DFT results

formula	space group	theory	remark	B0 [GPa]
InNaCs2Br4	P2/m	SevenNet-l3i5 (machine-learned potential)	-	13
La10PN	P2/m	r2SCAN	-	28
V2Zr2C3N	R-3m	r2SCAN	-	265
Pt3Cu2Ag	P-3m1	r2SCAN	-	203
Ti2IrS6	C2/m	r²SCAN+rVV10	-	43
GaFe6Mn	P-6m2	PBEsol	doubtful	184
SnGa2MgN4	I-42m	r2SCAN	-	163
ZnY2Si2	Immm	HSE06	-	87